First-principles data

zinc-blende InSb (F-43m) was studied in PBEsol, where its volume of the conventional unit cell equals 277.4 Å³, its number of atoms in the cell equals 8 and its volume per atom equals 34.68 Å³.
HfO₆Ti₂ (P3̄) was studied in r2SCANh, where its volume of the conventional unit cell equals 98.01 Å³, its number of atoms in the cell equals 9 and its volume per atom equals 10.89 Å³.
CsGaS₂-mC16 was studied in MACE-MPA-0 (machine-learned potential), where its volume of the conventional unit cell equals 530.0 Å³ and its number of atoms in the cell equals 16.
Within PBEsol, AgF₆Sn (P1̄) is found to have a volume of the conventional unit cell (Z = 1) of 110.5 Å³.